Task: estimate the r2SCAN+U shifted to the HSE06 gap result for grattarolaite (Fe$_{3}$O$_{7}$P).
Answer: energy at which direct absorption first reaches 1 per micrometre 3.95 eV, calculated absorption onset energy minus bandgap 0.11 eV, energy at which direct absorption first reaches 10 per micrometre 4.27 eV, α at 589 nm (direct transitions only) 0.00 per μm and photovoltaic efficiency limit of a 0.5 μm film from direct optical transitions 0.1 %